Calculated properties

Formula & Space group & Theory & Result \\
\hline
ScAlTe₃ & No. 11 & DFT-r2SCAN & unit cell volume 333.3 Å³; number of atoms in the cell 10 \\
Zr₂Pt₃S₂Se₈ & No. 164 & PBE+D3(BJ) & cell volume (Z = 1) 322.0 Å³ \\
Ba₂ScNpO₆ & No. 12 & DFT-r2SCAN & cell volume 304.8 Å³; number of formula units Z 2; volume per atom 15.24 Å³ \\
ordered K₀.₅Li₀.₅MgBi & No. 129 & HSEsol & cell volume 349.2 Å³; number of atoms in the cell 12 \\